Simulation summary

Within HSE06, BaAgSi2P3 [P21/m] is found to have a computed smallest direct gap of 2.332 eV.

Hf1 La2 N2 O4 Zr1 [C2] was studied in r2SCAN+D3(BJ), where its mean electron effective mass equals 0.67 m_e.

Within r2SCAN+D4, anti-ReO3 Cu₃N is found to have a highest phonon at Γ with LO-TO splitting of 689 cm⁻¹ and a LO phonon at Γ of 689 cm⁻¹.

SiP [R-3m] was studied in r2SCAN+rVV10, where its elastic constant (C11) equals 182 GPa, its elastic constant (C12) equals 35.0 GPa, its elastic constant (C13) equals 9.1 GPa, its elastic constant (C33) equals 35.2 GPa, its elastic constant (C44) equals 13.5 GPa and its elastic constant (C14) equals 0.0 GPa.

CaLaZn2Si2 [P-3m1] was studied in r2SCAN, where its nearest neighbours (Zn–Si) equals 2.42 Å, its nearest neighbours (Ca–Si) equals 3.23 Å and its nearest neighbours (La–Zn) equals 3.23 Å.

Within r2SCAN+rVV10, Be1 Br1 I1 [Ima2] is found to have a field gradient Vzz (Be) of 0.03 ×10²¹ V/m², a field gradient's asymmetry (Be) of 0.78, a quadrupole coupling size (Be) of 0.039 MHz, a highest NQR line (Be) of 0.021 MHz, a field gradient Vzz (I) of -33.8 ×10²¹ V/m² and a field gradient's asymmetry (I) of 0.27.

Within r2SCAN, the (101̄4) K4 N6 O12 Ru1 surface [R3̄] (terminated by O over O, K (out of KN), N (out of KN), O and K, from the bulk band edges) is found to have a surface ionization energy of 5.83 eV.

Within r2SCAN + SOC, Ga1 Ir2 V1 [I4/mmm] is found to have a magnetic anisotropy constant of 0.98 MJ/m³, a magnetic anisotropy energy of 0.68 meV per magnetic atom and a spin magnetisation of 0.11 T.